Simulation summary

TiAg₉ [C2/m]
functional: r²SCAN
net magnetic moment per formula unit: 0.00 μB

Sc3Co2Al [Fd-3m]
functional: r²SCAN
net magnetic moment per formula unit: 0.00 μB

V2O3(SO4)2 [C2/c]
functional: r²SCAN+rVV10
net magnetic moment per formula unit: 0.00 μB

MnO₂ [Fd3̄m]
functional: r²SCAN+U
net magnetic moment per formula unit: 3.0 μB

Yb2ThS4 [I-42d]
functional: r²SCAN
net magnetic moment per formula unit: 0.00 μB

Ti2TaWCo8 [R3m]
functional: PBE
remark: another spin order may be lower
net magnetic moment per formula unit: 2.22 μB

Ni₆SiB₂ [Immm]
functional: PBEsol
net magnetic moment per formula unit: 0.00 μB

CsBaNbS₄ [P2₁/m]
functional: r²SCAN
net magnetic moment per formula unit: 0.00 μB

VCo3 [P63/mmc]
functional: HSE06
net magnetic moment per formula unit: 4.0 μB

Re₂SSeTe₂ [P3m1]
functional: HSE06+D3(BJ)
remark: doubtful; another spin order may be lower
net magnetic moment per formula unit: 1.60 μB

Rb₂VO₃ [Cmce]
functional: r²SCANh
net magnetic moment per formula unit: 0.00 μB

keutschite (AgCu₂AsS₄)
functional: HSE06
net magnetic moment per formula unit: 0.00 μB

Y₅Ti₃N₈ [R3̄m]
functional: r²SCAN
net magnetic moment per formula unit: 0.00 μB

Lu₅Pd₂Bi [I4/mcm]
functional: r²SCAN+rVV10
net magnetic moment per formula unit: 0.00 μB

Ca₇Mn₁₆ZnAs₁₆ [P3m1]
functional: r²SCAN
net magnetic moment per formula unit: 0.04 μB

CdCrSSe [R3m]
functional: PW91
net magnetic moment per formula unit: 0.00 μB